Computed values

Er2HfS5 [Pnma] / DFT-r2SCAN / high-frequency relative permittivity 8.00 / lattice contribution to the permittivity ε_latt 9.98 / refractive index 2.83 / Δn 0.046 / normal-incidence reflectivity from ε∞ 0.228 / electronic polarizability volume 26.5 Å³ per formula unit
F-43m ScNiSb(110) on Imma Zn2SnO4(010) [spinel (110)] / r2SCAN+rVV10 / work per unit area to separate the interface into two free surfaces 2.75 J m⁻² / shortest nearest-neighbour distance across the interface 1.99 Å / interface dipole -0.01 eV
Ga3AsP2 [#186], bands: hse06, direction: fastest, kelvin: 300, field: 100, length: 50 / ensemble Monte Carlo (on r2SCAN's valleys corrected by HSE06) / maximum electron drift velocity 1.01 10⁷ cm/s / E-field to attain 90% of max. electron velocity 61 kV/cm / electron velocity roll-off from the peak field Ep to 2E_p 10 % / electron drift velocity at 100 kV/cm 1.01 10⁷ cm/s / mean electron energy ⟨E⟩ (F = 100 kV/cm) 0.178 eV / average electron velocity over the first 50 nm at 100 kV/cm 1.14 10⁷ cm/s
LiCa2CuN2 [P42/mnm] / DFT-r2SCAN / bulk modulus B0 82 GPa
Tb4Mn3GeO14 [R-3m] / r2SCAN+rVV10 / density ρ 7.48 g/cm^3 / E_compound − E_competing phases 0 meV/atom
Ti5NbAl6 [#71] / DFT-r2SCAN (remark: metallic, and in good metals electrons carry most of the heat) / B/G ratio 1.50 / longitudinal elastic wave velocity (vl) 7.33 km/s / shear-wave speed cs 4.36 km/s / mean sound velocity vm 4.83 km/s / characteristic Debye temperature Θ 568 K / amorphous limit of the lattice thermal conductivity 1.4 W/(m·K)
V9Ti2Re [#65], biaxially strained by +2% in the (010) plane / HSE03 / cell volume per atom 13.9 Å3/atom
c-In2O3, tungsten dopant on an indium site, 24d site (0.28, 0, 0.25) / r2SCAN with HSE06 band edges (remark: further charges may be stable; Its formation energy is below zero at every Fermi level, so either the crystal takes up this defect in bulk, or a competing phase that would limit it isn't listed) / triple donor level (2+/3+) above Ev 2.01 eV
Pb3GeO [#74] / BEEF-vdW (remark: doubtful) / N(E) within ~0.2 eV of EF 0.273 states/eV per atom
Mo3Au2 [I4/mmm] / r2SCAN+SOC / ΔHf 0.18 eV per atom
α-FeSi2/AlN(0001) Schottky junction / r2SCAN with HSE06 band edges (remark: this method failed its lab check) / Schottky barrier height for electrons 2.24 eV / Schottky barrier height for holes 3.37 eV
Y4CO3 [#13] / DFT-r2SCAN (remark: metallic, and in good metals electrons carry most of the heat) / B/G ratio 1.49 / longitudinal elastic wave velocity (vl) 6.89 km/s / shear-wave speed cs 4.10 km/s / mean sound velocity vm 4.54 km/s / characteristic Debye temperature Θ 554 K / amorphous limit of the lattice thermal conductivity 1.4 W/(m·K)
Au5Pd [#155] / DFT-r2SCAN / cell volume per atom 17.1 Å3/atom
scheelite-type YVO4, biaxially strained by +2.4% in the (100) plane / DFT-PBEsol (remark: doubtful) / effective mass of electrons 2.85 mₑ
La4Pd3Sb8 [#115] / r2SCAN+rVV10 / volume-normalized absorption cross section of a small nanosphere in water (400–700 nm) 21 μm²/μm³ / volume-normalized absorption cross section of a small nanosphere in water (700–1350 nm) 5.9 μm²/μm³
Ag2AlAsS4 [#1] / DFT-r2SCAN / S 3p electron count per atom (filled states) 4.7 / occupied S 3p band centre relative to the VBM -3.06 eV
CaRh5As2 [#71] / DFT-r2SCAN / cell volume per atom 16.3 Å3/atom
CrIrBe4 [#216] / DFT-r2SCAN / site-resolved magnetic moment (Cr) 2.75 μ_B / site-resolved magnetic moment (Ir) 0.18 μ_B
YScCu2As4 [P4mm] / DFT-r2SCAN / elastic stiffness C11 183 GPa / elastic stiffness C12 68.4 GPa / elastic stiffness C13 61.7 GPa / elastic stiffness C33 146 GPa / elastic stiffness C44 45.0 GPa / elastic stiffness C66 62.0 GPa
La8SiTe4S3 [#166] / r2SCAN+rVV10 / elastic stiffness C11 113 GPa / elastic stiffness C12 34.2 GPa / elastic stiffness C13 52.7 GPa / elastic stiffness C33 103 GPa / elastic stiffness C44 55.3 GPa / elastic stiffness C14 -24.3 GPa
AmClF2 [#63] / DFT-HSE06 / calculated electronic band gap 3.17 eV
RbLiFe2I8 [#147] / r2SCAN+U+rVV10 / separation of the two highest valence bands in the VBM spin channel 0.00 eV
Ruddlesden-Popper SrLa2Al2O7, antisite strontium on the lanthanum sublattice / r2SCAN with HSE06 band edges (remark: further charges may be stable) / number of unpaired electrons per defect of charge 0 1 / number of unpaired electrons per defect of charge -1 0.00
Sn2TeS6 [P-31m] / HSE06+SOC / intrinsic Seebeck coefficient along the a axis at 900 K -362 uV/K / Seebeck coefficient along c at zero doping and T = 900 K 319 uV/K
CrB-type YGe(111) surface / DFT-r2SCAN / vacuum work function 3.74 eV
Sc2ZrZn [#123] / DFT-r2SCAN / average Bader volume per Sc atom 13.7 Å^3 / average Bader volume per Zr atom 31.6 Å^3 / average Bader volume per Zn atom 25.9 Å^3
In4SnO8 [C2/m], neutral In vacancy (4-fold site), 26-atom cell / DFT-PBEsol / net spin magnetisation per cell 3 μ_B / maximum site-projected spin moment 0.701 μ_B
Bi4GeTe7 [#164], tellurium monovacancy, Wyckoff 2d, x = 1/3, y = 2/3, z = 0.65 / DD-RSH-CAM (remark: further charges may be stable) / transition level (0/2+) above Ev 0.44 eV / transition level (0/2+) below Ec 0.35 eV / transition level (2-/0) above Ev 0.64 eV / transition level (2-/0) below Ec 0.14 eV
Ag6Zn5In [#65] / DFT-r2SCAN / cell volume per atom 16.2 Å3/atom
Na(110) deposited on ThH2-structured Pt2Si(100) / r2SCAN+rVV10 / reversible work per unit area to separate the interface into two free surfaces 1.92 J m⁻² / work of adhesion (capped at twice the metal surface energy) 0.53 J m⁻² / equilibrium contact angle 0 deg / interfacial separation 2.04 Å
P4/mmm MnGa(001) on Fm-3m TiC(100) / r2SCAN+rVV10 / work per unit area to separate the interface into two free surfaces 2.96 J m⁻² / shortest nearest-neighbour distance across the interface 2.04 Å / Φ(MnGa) − Φ(TiC) -0.428 eV
Ba2Ca(VO)2(PO4)4 [#7] / DFT-r2SCAN / energy offset between the first and second valence bands 0.00 eV